DFT results

With DFT (LDA), we obtain for PdNi (space group #166) a unit cell volume (hexagonal axes, Z = 3) of 74.20 Å³.